MnAlF5 (Cmcm) by r²SCAN+U+rVV10 → largest atom-resolved magnetic moment 4.18 μ_B, J_s 0.00 T, ferromagnetic stabilization energy relative to the lowest competing magnetic order -2 meV per magnetic atom [lab value: MnAlF5 (phase not stated): ordered moment = 4.05 μB (for Mn, 1.2 K)]